Calculated properties

According to DFT-r2SCAN, WAl4 [Cm] has a resistivity times mean free path along worst axis of 74.0 ×10⁻¹⁶ Ω m².
At the DFT-r2SCAN level, monoclinic La8Ru3Rh2 [C2/m] shows a resistivity times mean free path along worst axis of 60.8 ×10⁻¹⁶ Ω m².
At the DFT-r2SCAN level, tetragonal Ca2LaAlO [P4/mmm] shows a resistivity times mean free path along worst axis of 267 ×10⁻¹⁶ Ω m².
At the DFT-r2SCAN level, Sr7Pd2Ag2 [Imm2] shows a resistivity times mean free path along worst axis of 32.4 ×10⁻¹⁶ Ω m².
At the r2SCAN+rVV10 level, InSb2Te [C2/m] shows a resistivity times mean free path along worst axis of 29.8 ×10⁻¹⁶ Ω m².
At the DFT-r2SCAN level, tetragonal CrMnCo2 [P4/mmm] shows a resistivity times mean free path along worst axis of 12.5 ×10⁻¹⁶ Ω m² and a spin polarisation of current of -36 %.
At the DFT-r2SCAN level, tetragonal La2ScRh4Sn3 [P-4m2] shows a resistivity times mean free path along worst axis of 32.8 ×10⁻¹⁶ Ω m².
According to DFT-r2SCAN, Ti4FeRh5 [P4/mmm] has a resistivity times mean free path along worst axis of 32.4 ×10⁻¹⁶ Ω m² and a spin polarisation of current of -5 %.
At the DFT-r2SCAN level, tetragonal Sc2TiRh5B2 [P4/mbm] shows a resistivity times mean free path along worst axis of 159 ×10⁻¹⁶ Ω m².
According to DFT-r2SCAN, tetragonal Ca2ZnIn8 [P4/mmm] has a resistivity times mean free path along worst axis of 14.5 ×10⁻¹⁶ Ω m².
At the DFT-r2SCAN level, Cs4RbAu2H [C2/m] shows a resistivity times mean free path along worst axis of 86.8 ×10⁻¹⁶ Ω m².
According to DFT-r2SCAN, rhombohedral Rh3SnB [R-3m] has a resistivity times mean free path along worst axis of 20.1 ×10⁻¹⁶ Ω m².